First-principles data

compound; symmetry; functional; remark; result
B₂CoN₂; P3m1; r2SCAN; -; "volume of the conventional unit cell 105.5 Å³; number of formula units Z 3"
CdHgTe2; P-4m2; MACE-MPA-0 (machine-learned potential); -; "cell volume V 147.6 Å³; number of formula units Z 1; volume per atom 36.89 Å³"
Ca₂In₃Pt₂Sn; Cm; r2SCAN; -; unit cell volume (Z = 2) 362.4 Å³
CdF₆K₄; R3̄c; r2SCAN; -; volume of the unit cell (hexagonal axes, 66 atoms) 1159 Å³
GaSbSeTe₂; C2/m; r2SCAN+rVV10; -; "unit cell volume 618.9 Å³; number of formula units Z 4"
ZrCuNi3Ga; R3m; r2SCAN+rVV10; -; volume of the unit cell (hexagonal axes, 18 atoms) 230.9 Å³
AgCaZn; Pnma; r2SCAN; -; volume of the unit cell (Z = 4) 261.5 Å³
fluorite-type CoSi₂; -; r2SCAN; -; volume of the unit cell (Z = 4) 150.0 Å³
HgNa₂; I4/mcm; LDA; -; "cell volume V 303.9 Å³; number of atoms in the cell 12"
HfTiSi2O8; I-4m2; PBE+U; -; "cell volume (24 atoms) 254.9 Å³; volume per atom 10.62 Å³"
HfMo₂N₃; P6̄m2; MACE-MPA-0 (machine-learned potential); -; unit cell volume (Z = 2) 128.7 Å³
C₄H₈I₄Sn; P4̄2₁c; rVV10; -; "unit cell volume 624.1 Å³; number of formula units Z 2"
CsAlSTe; Pmm2; PBE; -; cell volume (4 atoms) 145.9 Å³
Cs₂FI; R3̄m; PBEsol; -; "unit cell volume (hexagonal axes) 455.7 Å³; number of atoms in the cell 12; volume per atom 37.97 Å³"
BeHgMg₂Te₄; R3m; MACE-MPA-0 (machine-learned potential); -; volume of the unit cell (hexagonal axes, 24 atoms) 766.5 Å³
Ca₂GeN₄Si; I4̄; PBEsol; -; "unit cell volume 198.9 Å³; number of formula units Z 2"
AcKPo₂; P3m1; r2SCAN+rVV10; -; volume of the conventional unit cell (Z = 1) 195.8 Å³
CaO₄V₂; Cmcm; PET-OMat-S (machine-learned potential); "not the ground state; doubtful: it relaxed to a cell whose proportions differ from the given one's by over 8%"; "conventional cell volume 312.7 Å³; number of atoms in the cell 28"
CuGaPdPt; F4̄3m; r2SCAN; -; "volume of the unit cell 221.0 Å³; number of atoms in the cell 16"
BrNV; P3̄m1; PBE+D3(BJ); -; "unit-cell volume 185.2 Å³; number of formula units Z 4; volume per atom 15.44 Å³"
MgTe; Fm3̄m; PET-OMat-S (machine-learned potential); -; unit cell volume (8 atoms) 213.1 Å³
Au₄Bi₃In₄Sn; Pm; r2SCAN; -; "cell volume 313.0 Å³; number of atoms in the cell 12"
zinc blende CTa; -; PBEsol; -; "unit-cell volume 110.1 Å³; number of atoms in the cell 8; volume per atom 13.77 Å³"
HgO; P6₃mc; rev-vdW-DF2; -; "volume of the unit cell (4 atoms) 71.16 Å³; volume per atom 17.79 Å³"
Ga₃GeSbSe₇; P3m1; rVV10; -; "conventional cell volume 289.2 Å³; number of atoms in the cell 12"
ordered Ga₀.₈Al₀.₂As; R3m; optB88-vdW; -; "cell volume (hexagonal axes) 719.0 Å³; number of atoms in the cell 30"
sp-BeN₄P₂; -; HSE06; -; cell volume V (56 atoms) 417.8 Å³
scheelite-type LuO₄V; I4₁/a; rev-vdW-DF2; -; conventional cell volume (Z = 4) 273.2 Å³
LaRu2Si2; I4/mmm; PBE; -; cell volume (10 atoms) 180.7 Å³
C₈H₄N₂Se₂; P2₁/c; HSE06+D3; -; "cell volume V 412.5 Å³; number of formula units Z 2; volume per atom 12.89 Å³"
gamma-CuBr; F-43m; MACE-MPA-0+D3(BJ) (machine-learned potential); -; "conventional cell volume 179.0 Å³; number of atoms in the cell 8"
O₃W; P6/mmm; PBEsol+SOC; -; "unit cell volume (Z = 1) 42.49 Å³; volume per atom 10.62 Å³"